Computed values

compound; space group; theory; remark; result
delafossite cuprous chromite; -; r²SCAN+U and HSE06; -; "electronic permittivity 5.64; ionic permittivity 2.85; refractive index 2.37; birefringence 0.269; reflectance below the gap 0.166; electronic polarisability 6.32 Å³ per formula unit"
rhombohedral B4 Ga3 La1 O12; R32; r²SCAN; -; "electronic permittivity 3.40; refractive index 1.84; birefringence 0.087; reflectance below the gap 0.088; electronic polarisability 21.0 Å³ per formula unit; highest polar longitudinal frequency 1446 cm-1"
triclinic MgH2P2O6·4H2O; P-1; HSE; -; "electronic permittivity 2.33; refractive index 1.52; birefringence 0.046; reflectance below the gap 0.043; electronic polarisability 15.2 Å³ per formula unit"
U2O(PO4)2; Cmce; HSE; -; "electronic permittivity 3.04; refractive index 1.74; birefringence 0.099; reflectance below the gap 0.073; electronic polarisability 19.8 Å³ per formula unit"
monoclinic Ho1 Li1 O2; P21/c; r²SCAN; -; "electronic permittivity 3.48; ionic permittivity 8.93; refractive index 1.87; birefringence 0.031; reflectance below the gap 0.091; electronic polarisability 5.48 Å³ per formula unit"
orthorhombic barium metavanadate; C222; r²SCAN; -; "electronic permittivity 3.60; refractive index 1.90; birefringence 0.081; reflectance below the gap 0.096; electronic polarisability 15.7 Å³ per formula unit; highest polar longitudinal frequency 1031 cm-1"
CrPSeS3; C2/m; r²SCAN+rVV10 and HSE06; -; "electronic permittivity 6.52; ionic permittivity 1.79; refractive index 2.55; birefringence 0.659; reflectance below the gap 0.191; electronic polarisability 19.4 Å³ per formula unit"
monoclinic F1 Mo2 O7 Sc1; P2/c; HSE; -; "electronic permittivity 4.00; refractive index 2.00; birefringence 0.169; reflectance below the gap 0.111; electronic polarisability 17.2 Å³ per formula unit"
tetragonal iron thiogallate; I-4; r²SCAN and HSE06; has imaginary modes; "electronic permittivity 5.57; refractive index 2.36; birefringence 0.057; reflectance below the gap 0.164; electronic polarisability 21.4 Å³ per formula unit"
CuSbTeO6; P-31c; PBEsol+U; -; "electronic permittivity 4.67; ionic permittivity 11.4; refractive index 2.16; birefringence 0.220; reflectance below the gap 0.135; electronic polarisability 14.7 Å³ per formula unit"
orthorhombic cesium lead bromide; Pnma; HSE06+D3; -; electronic permittivity 4.00
monoclinic Al2 Cu3 Ga1 Se6; C2; r²SCAN; -; "electronic permittivity 7.70; ionic permittivity 2.05; refractive index 2.77; birefringence 0.007; reflectance below the gap 0.221; electronic polarisability 42.9 Å³ per formula unit"
rhombohedral Ba1 O8 Sr2 V2; R-3m; HSE; -; "electronic permittivity 3.51; refractive index 1.87; birefringence 0.004; reflectance below the gap 0.093; electronic polarisability 20.6 Å³ per formula unit"
orthorhombic sodium ditungstate; Cmce; revPBE+D3; D3 may have made this false; electronic permittivity 3.19
tetragonal Cu2 S4 Si1 Sr1; I-42m; HSE; -; "electronic permittivity 5.64; refractive index 2.37; birefringence 0.164; reflectance below the gap 0.166; electronic polarisability 22.9 Å³ per formula unit"
tetragonal strontium hexafluoroaurate; P-4m2; HSE; -; "electronic permittivity 2.37; refractive index 1.54; birefringence 0.016; reflectance below the gap 0.045; electronic polarisability 18.0 Å³ per formula unit"